First-principles data

## potassium molybdenum selenide K$_3$MoSe$_4$ in I$\bar{4}$3m, no. 217
DFT-PBEsol results
conventional cell volume (16 atoms): 489.1 Å³
volume per atom: 30.57 Å³